Calculated properties

triclinic C2H10N2Nd2O16S4 [P-1] | r²SCAN+rVV10 | elastic constant C11: 99.0 GPa | elastic constant C12: 31.1 GPa | elastic constant C13: 34.0 GPa | elastic constant C22: 92.0 GPa | elastic constant C23: 30.0 GPa | elastic constant C33: 64.1 GPa
trigonal CuRh3Fe2 [P-3m1] | r2SCAN | plasma energy ħω_p: 4.91 eV | square root of the mean-square Fermi velocity: 4.25 ×10⁵ m/s | electrical resistivity times electron MFP: 13.1 ×10⁻¹⁶ Ω m² | lowest free-carrier plasma energy: 4.89 eV | ωp,max: 4.91 eV | best-axis ρλ: 12.3 ×10⁻¹⁶ Ω m²
Mn2VAl [P4/mmm] | r2SCAN | EFG tensor eigenvalue Vzz for Mn: -1.61 ×10²¹ V/m² | quadrupole asymmetry parameter for manganese: 0.85 | magnitude of e²qQ/h at the Mn site: 12.8 MHz | highest NQR transition frequency for Mn: 3.47 MHz | EFG tensor eigenvalue Vzz for V: -0.25 ×10²¹ V/m² | quadrupole asymmetry parameter for vanadium: 0.00
monoclinic IrMnLi4O6 [C2] | r²SCAN+U | largest spin magnetic moment in an atom-centered sphere: 2.72 μ_B
Sb2CNS3F11 [P-1] | r²SCAN+rVV10 | NN C–N separation: 1.29 Å | NN N–S separation: 1.59 Å | NN C–S separation: 1.76 Å | NN Sb–F separation: 1.87 Å | smallest sulfur–sulfur separation d_min: 2.03 Å
RaGdAgTe3 [Cmcm] | r²SCAN+rVV10 | cell volume per atom: 33.4 Å3/atom
cubic Mo2MgO4 [Fd-3m] | a test of r²SCAN+U's magnetic order (no splitting calculated) (remark: not an altermagnet) | average altermagnetic spin splitting (HSE06): 0.000 eV
FeInGaF6 [C2] | r²SCAN+U shifted to the HSE06 gap | refractive index extrapolated to infinite wavelength: 1.61 | optical dielectric constant: 2.59 | optical constant n at 589 nm: 1.65 | long-wavelength birefringence: 0.006 | birefringence (λ = 589 nm): 0.010 | Abbe value: 23
monoclinic Ga3Nb4Y2C3 [C2/c] | r2SCAN | E_form: -0.68 eV atom⁻¹
Ti8MoWRh6 [I4/mmm] | TM | DOS within ~0.4 eV of EF: 0.924 states/eV per atom
delafossite CuInO2 [R-3m], electrons | HSE06 + SOC | Seebeck coefficient at 900 K and a carrier concentration of 1e+18 cm⁻³: -538 uV/K | Seebeck coefficient at 900 K and a carrier concentration of 1e+19 cm⁻³: -341 uV/K | Seebeck coefficient at 900 K and a carrier concentration of 1e+20 cm⁻³: -158 uV/K
double perovskite AlNaK2H6 | r2SCAN | non-SOC r2SCAN band gap: 3.05 eV